With r2SCAN+rVV10, we obtain for CsC₄ (Pmma) a density of 4.64 g/cc, a signed distance to the hull of all other phases (positive above) of 103 meV/atom, an E_coh per atom of 6.30 eV atom⁻¹ and a DOS at EF of 0.17 per eV per atom.